First-principles data

compound & symmetry & method & magnetization M [μ_B/atom] \\
\hline
BiIn3Te6 & No. 156 & r2SCAN+rVV10 & 0.00 \\
Sc5O3N3 & No. 63 & r2SCAN & 0.00 \\
VTl2F4 & No. 139 & LDA & 0.41 \\
LaScMg4 & No. 8 & r2SCAN & 0.05 \\
NaNi4P3 & P4/mmm & r2SCAN & 0.00 \\
Na2FeIrO6 & No. 8 & r2SCAN+U & 0.00 \\
HfRu3 & No. 221 & r2SCAN & 0.00 \\
Mn3Cr3Te2O16 & No. 1 & r2SCAN+U & 0.79 \\
CoVTe2 & Cmce & r2SCAN+rVV10 & 0.00 \\
CdGa2SiN4 & Pmn21 & r2SCAN+rVV10 & 0.00 \\
CrFe5Al4 & P4/mmm & r2SCAN & 0.00 \\
Y2FeIr4P3 & No. 115 & r2SCAN & 0.00 \\